First-principles data

At the r²SCAN+rVV10 level, cubic Sr₃CTe (space group Pm-3m) shows a cell volume V of 152.1 Å³ and a number of formula units Z of 1. According to GGA-PBEsol, RuAl7 (space group P4/mmm) has a cell volume V (Z = 1) of 121.1 Å³ and a volume per atom of 15.14 Å³.